At the rVV10 level, ordered Al₀.₅Ga₀.₅OCl in Pmm2 shows an electron effective mass of 0.40 m0.
According to HSE06 with spin–orbit coupling, electrons in RbSn2Cl5 in I4/mcm has a Seebeck coefficient α for a doping density of 1e+18/cm³ at 300 K of -511 μV/K, a Seebeck coefficient α for a doping density of 1e+19/cm³ at 300 K of -314 μV/K, a Seebeck coefficient α for a doping density of 1e+20/cm³ at 300 K of -128 μV/K and a Seebeck coefficient α for a doping density of 1e+21/cm³ at 300 K of -81 μV/K.
At the HSE06+BSE level, lithium peroxide (LiO) in P4₂/mnm (-0.8% uniaxial strain parallel to [100]) shows an exciton binding energy (lowest direct state) of 3.845 eV and a spectral position of the lowest-energy bright exciton of 4.945 eV.
According to DFT-r2SCAN, Zr₂AgSn in P4/mmm has a reflectivity at 450 nm of 43 %, a reflectivity at 550 nm of 44 %, a reflectivity at 633 nm of 45 % and a reflectivity at 650 nm of 46 %.
According to r2SCAN+rVV10, Ba₄As₂S in I4̄2d (at T = 300 K) has a lattice contribution to the thermal conductivity along a within one grain of size 100 nm of 0.83 W/m·K, a κL ∥ b (within one 100 nm grain) of 0.83 W/m·K and an intragranular κ_lat along the c axis (grain size 100 nm) of 0.86 W/m·K.
According to r2SCAN+U, NaIn₂UI₆ in R3 has an electron occupation of the 5p subshell per iodine atom of 5.3 and a centroid of the occupied I 5p PDOS (E_VBM = 0) of -2.51 eV.
According to DFT-r2SCAN, Mg₂PtSi₂ in C2/m (remark: metallic, and in good metals electrons carry most of the heat) has a B/G ratio of 2.70, a longitudinal sound velocity of 5.17 km s⁻¹, a shear-wave speed cs of 2.57 km s⁻¹, a vm of 2.89 km s⁻¹, a Debye temperature of 334 K and a minimum phonon thermal conductivity of 0.86 W/m·K.
At the DFT-r2SCAN level, the CaRh₂B₂ (010) surface in Fddd (9.2 Å thick film) shows a workfunction of 4.22 eV.
At the r2SCAN+rVV10 level, Sn₂(PO₄)F in P1̄ (non-spin-polarized) shows a mean atomic volume of 15.9 Å3/atom.
According to r2SCAN+rVV10, the ordered GaTe₀.₅S₀.₅ (0001) surface in P3m1 (remark: from the mean of two unlike faces) has a surface electron affinity (semilocal DFT) of 4.02 eV and an E_vac − E_VBM (semilocal DFT) of 5.01 eV.
At the PBEsol on HSE06 bands with spin–orbit coupling level, Al₄NP₂As in P4̄m2 shows a 300 K electron mobility averaged over x, y and z of 923.3 cm²/Vs, an electron mobility (⊥ c, 300 K) of 897.8 cm²/Vs, an electron mobility along the c axis at 300 K of 974.3 cm²/Vs, a μh (300 K, directional average) of 62.12 cm²/Vs, a hole drift mobility μp (⊥ c, T = 300 K) of 81.54 cm²/Vs and a c-axis μp at 300 K of 23.27 cm²/Vs.
At the DFT-r2SCAN level, the MgAg₆Sn (010) surface in Pmm2 shows a surface energy σ of 0.79 J/m2.
At the PBEsol with spin–orbit coupling level, Zr5SiSb3 in P63/mcm shows a phonon energy at 50% accumulation of the 77 K electrical resistivity of 16 meV.
At the DFT-r2SCAN level, TaVAl in Amm2 shows a plasma energy of 1.47 eV, a root mean square (RMS) electron velocity on the Fermi surface of 1.40 ×10⁵ m/s, a resistivity–mean free path product (ρλ) of 34.6 ×10⁻¹⁶ Ω m², a lowest plasma frequency ωp of 0.96 eV, a largest principal plasma frequency of 1.84 eV and a ρ0λ along the best axis of 23.0 ×10⁻¹⁶ Ω m².
According to DFT-r2SCAN, ScAg₃Al₂ in P6₃/mmc has a DOS at the Fermi level of 0.36 per eV per atom.
At the r2SCAN+rVV10 with HSE06 band edges level, the point defect In_Mg in AgMg₂InSe₄ in I4̄2m (growth conditions giving the lowest defect formation energy) (remark: further charges may be stable) shows an energy of formation for net charge +1 with the electron chemical potential at the VBM of -1.16 eV and an energy of formation for net charge -1 with the electron chemical potential at the VBM of 3.51 eV.